First-principles data

## Al$_5$Rh (P$\bar{6}$2m, no. 189)
HISS results
volume of the conventional unit cell (6 atoms): 88.86 Å³
volume per atom: 14.81 Å³

## Ni5Pd3Si2Ge6 (Pm)
PET-OMat-S (machine-learned potential) results
volume of the conventional unit cell (Z = 1): 231.1 Å³

## Co$_5$Mn$_2$ (C2/m, no. 12)
DFT (r2SCAN) results
remark: doubtful
volume of the conventional unit cell (14 atoms): 163.2 Å³

## MgCdSSe (Cm, no. 8)
DFT (PBE) results
volume of the conventional unit cell (24 atoms): 633.6 Å³
volume per atom: 26.40 Å³

## IrAg$_3$ (Pm$\bar{3}$m, no. 221)
DFT (LDA) results
volume of the conventional unit cell (Z = 1): 61.80 Å³

## MgCu2-type Rh$_2$Ba
DFT (PBE) results
volume of the conventional unit cell: 495.1 Å³
number of atoms in the cell: 24

## α-krypton difluoride
r²SCAN+rVV10 results
volume of the conventional unit cell (Z = 2): 105.4 Å³
volume per atom: 17.57 Å³

## Cu$_4$Cr (P$\bar{1}$, no. 2)
PET-OMat-S (machine-learned potential) results
remark: not the ground state
volume of the conventional unit cell: 61.47 Å³
number of atoms in the cell: 5

## zinc-blende aluminum phosphide (F$\bar{4}$3m, no. 216)
WC results
volume of the conventional unit cell (8 atoms): 164.1 Å³
volume per atom: 20.51 Å³

## InAgPtMg (F$\bar{4}$3m, no. 216)
hybrid DFT (HSE06) results
volume of the conventional unit cell: 281.6 Å³
number of formula units Z: 4

## GaAl$_4$InN$_6$ (Pm, no. 6)
PET-MAD-S 1.6 (machine-learned potential) results
volume of the conventional unit cell: 136.6 Å³
number of atoms in the cell: 12

## purple plague (I4/mcm, no. 140)
DFT (r2SCAN) results
volume of the conventional unit cell (12 atoms): 207.4 Å³

## Rh$_7$Ni (Fm$\bar{3}$m, no. 225)
DFT (r2SCAN) results
volume of the conventional unit cell: 431.0 Å³
number of formula units Z: 4
volume per atom: 13.47 Å³

## Gd2Co2B3C (P1)
DFT (r2SCAN) results
volume of the conventional unit cell (Z = 1): 106.5 Å³
volume per atom: 13.31 Å³

## NiInGe (F$\bar{4}$3m, no. 216)
DFT (PBEsol) results
volume of the conventional unit cell: 206.1 Å³
number of atoms in the cell: 12

## calcium metagermanate (R$\bar{3}$, no. 148)
DFT (LDA) results
volume of the conventional unit cell (hexagonal axes): 337.7 Å³
number of atoms in the cell: 30
volume per atom: 11.26 Å³